Calculated properties

monoclinic Nb2IrSi2 (C2/m, No. 12) was studied in r²SCAN, where its cell volume per atom equals 15.3 Å3/atom.